Simulation summary

| formula | symmetry | system | method | remark | result |
|---|---|---|---|---|---|
| As2O3 | R3m | uniaxially strained by -1% along [1-100] | rVV10 | doubtful: it relaxed to a cell whose proportions differ from the given one's by over 8% | electron effective mass 0.43 m_e |
| Cs2Rb2KNa3S4 | Fmm2 | - | DFT-PBEsol | - | formation energy -1.08 eV/atom |
| BiHfTi2 | P4/mmm | - | DFT (LDA) | - | formation energy -0.18 eV/atom |
| wolframite NiWO4(120)/trigonal SiO2(10-10) stack | - | - | r²SCAN+rVV10 | - | shortest distance across 1.65 Å; interface dipole -1.96 eV |
| La4SbSnTe2 | P2/m | - | r²SCAN+rVV10 | - | volume 34.6 Å³/atom |
| Cs2Mg2Te3 | C2/m | - | r²SCAN+rVV10 | - | field gradient Vzz (Cs) 7.36 ×10²¹ V/m²; field gradient's asymmetry (Cs) 0.67; quadrupole coupling size (Cs) 0.611 MHz; highest NQR line (Cs) 0.125 MHz; field gradient Vzz (Mg) -0.50 ×10²¹ V/m²; field gradient's asymmetry (Mg) 0.74 |
| NaCo3(HPO4)2(PO4) | C2/c | - | DFT-HSE06 | - | theoretical least direct gap 4.50 eV |
| Ca2GaIn8 | P4/mmm | - | DFT-r2SCAN | - | colour CIELAB (L*) 90; colour CIELAB (a*) 1; colour CIELAB (b*) -1; colour CIELAB (C*) 2 |
| CdH10N4O8S2 | P-1 | valence-band holes | HSE06 with spin–orbit coupling | - | Seebeck coefficient at 300 K (doping 1e+18 per cm³) 664 μV/K; Seebeck coefficient at 300 K (doping 1e+19 per cm³) 466 μV/K; Seebeck coefficient at 300 K (doping 1e+20 per cm³) 272 μV/K; Seebeck coefficient at 300 K (doping 1e+21 per cm³) 110 μV/K |
| cubic InP(110) with a tetragonal CuGaS2(110) overlayer | - | - | r²SCAN+rVV10 with HSE06 band edges | - | valence offset (film less substrate) -0.211 eV; conduction offset (film less substrate) 0.591 eV |
| AlCa2Si | Amm2 | - | DFT-r2SCAN | metallic, and in good metals electrons carry most of the heat | electronic thermal conductivity by Wiedemann Franz at 300 K 21 W/(m K); bulk over shear modulus 1.30; longitudinal sound speed 6.64 km/s; transverse sound speed 4.09 km/s; mean sound speed 4.51 km/s; Debye temperature 453 K; minimum lattice thermal conductivity 0.94 W/(m K) |
| Br3CrTl | Pm-3m | - | r²SCAN+U+rVV10 | - | nearest neighbours (Cr–Br) 2.60 Å; nearest neighbours (Tl–Br) 3.68 Å |
| CuFeInTi | F-43m | - | DFT-PBEsol | not the ground state | lowest optical phonon at the zone centre (negative if imaginary) 154.8 cm⁻¹ |
| CuLa6Te5 | C2/m | - | r²SCAN+rVV10 | metallic, and in good metals electrons carry most of the heat | bulk over shear modulus 2.12; longitudinal sound speed 3.79 km/s; transverse sound speed 2.04 km/s; mean sound speed 2.28 km/s; Debye temperature 212 K; minimum lattice thermal conductivity 0.43 W/(m K) |
| Ga2LaMgPd | Imm2 | - | DFT-r2SCAN | - | elastic constant (C11) 122 GPa; elastic constant (C12) 36.4 GPa; elastic constant (C13) 61.9 GPa; elastic constant (C22) 138 GPa; elastic constant (C23) 66.3 GPa; elastic constant (C33) 118 GPa |
| Cl6NpPbTl | P-31c | - | r²SCAN+U | - | mean Bader basin volume (Tl) 34.7 Å³; mean Bader basin volume (Pb) 24.7 Å³; mean Bader basin volume (Np) 21.3 Å³; mean Bader basin volume (Cl) 36.7 Å³ |
| C2Cs2Pt | P-3m1 | mobile electrons | HSE06 with spin–orbit coupling | - | highest power factor over relaxation time (with a coefficient of at least 100 microvolt per K, 300 K) 5.6 ×10¹⁰ W/(m K² s) |
| Cd5Se4Te | P3m1 | - | r²SCAN+rVV10 | - | mean on site force constant (Cd) 86 N/m; mean on site force constant (Te) 118 N/m; mean on site force constant (Se) 111 N/m |
| VMo2CrO6 | R3 | at 4 GPa | DFT-PBEsol | without LO-TO splitting | highest zone-center phonon 709 cm-1 |
| CH3LiO3 | Pna21 | - | DFT-r2SCAN | - | refractive indices for light polarised (along a) 1.509; refractive indices for light polarised (along b) 1.378; refractive indices for light polarised (along c) 1.537 |
| Mg2O8V3 | C2/m | at 600 kelvin | r²SCAN+U | - | lattice thermal conductivity 3.6 W/(m K); isotopically pure lattice thermal conductivity 3.6 W/(m K); lattice thermal conductivity in 100 nm grains 3.1 W/(m K); lattice thermal diffusivity 1.0 mm²/s; isochoric heat capacity 3.62 MJ/(m³ K); heat capacity weighted anharmonic linewidth percent of frequency 6.5 |
| cubic perovskite BaFeO3 | - | +2.4% equibiaxial strain in (111) | LAK | - | density of states within about 0.2 eV of the Fermi level 0.278 states/eV per atom; spin polarisation near the Fermi level -0.77 %; largest spin moment on one atom 3.677 μB; energy relative to the unstrained cell 12.85 meV/atom; mean in-plane stress, positive in tension 6.991 GPa |
| half-Heusler ScNiSb | F-43m | As on Sb's site, in the growth that favours it most | r²SCAN with HSE06 band edges | - | formation energy with Fermi level in mid gap 0.22 eV |
| La4Se2O7 | P-1 | temperature: 300 | Boltzmann equation in PET-MAD, on a structure that the potential relaxed and DFT didn't | - | mean lattice thermal conductivity at 300 K by the Boltzmann equation in a learned potential 1.20 W/(m K); lattice thermal conductivity in its best direction at 300 K by the Boltzmann equation in a learned potential 1.52 W/(m K); lattice thermal conductivity in its worst direction at 300 K by the Boltzmann equation in a learned potential 0.75 W/(m K); ratio of the best direction's lattice thermal conductivity to the worst's at 300 K by the Boltzmann equation in a learned potential 2.03; mean lattice thermal conductivity with one isotope of each element at 300 K by the Boltzmann equation in a learned potential 1.20 W/(m K); mean width of the phonons, as a share of their frequency, at 300 K by the Boltzmann equation in a learned potential 5.26 % |
| CdRu3W3 | Cm | - | DFT-r2SCAN | - | volume 15.7 Å³/atom |
| HfSn2 | P6222 | - | DFT-r2SCAN | - | plasma energy 4.7 eV; root mean square Fermi speed 0.70 ×10⁶ m/s; coupling weighted logarithmic mean phonon energy 12 meV; coupling weighted root mean square phonon energy 14 meV; lambda times mean square phonon energy 66 meV²; phonon energy below which half of lambda lies 12 meV |
| Si0.84Al0.16Ox glass | - | - | r²SCAN+rVV10 | a learned potential made the glass | harmonic heat capacity (500 K) 0.976 J/(g K); harmonic heat capacity (600 K) 1.04 J/(g K) |
| AsAuSnTe3 | P21/m | - | r²SCAN+rVV10 | - | electrons per atom (filled shells, Te 5p) 4.2; band centre from the valence band top (filled shells, Te 5p) -2.78 eV |
| LaSSe | P4/nmm | - | DFT-r2SCAN | - | states at the Fermi level 0.15 per eV per atom |
| Br8K2TlW | P-1 | - | r²SCAN+U+rVV10 | - | electron mass (at 9° from c) 1.7 m_e; electron mass (at 26° from the normal to the ac plane) 4.8 m_e; electron mass (at 22° from [1−10]) 27 m_e |
| Zr5Ga4 | P63/mcm | - | DFT-r2SCAN | - | mean Bader charge (Zr) 1.10 e; mean Bader charge (Ga) -1.38 e |
| O10Si3SrY2 | P-1 | fluorine-for-oxygen substitution (F(O)), 2i site, fractional coordinates 0.03, 0.71, 0.04, growth regime where this defect forms most readily | r²SCAN with HSE06 band edges | - | formation energy with Fermi level in mid gap 0.09 eV |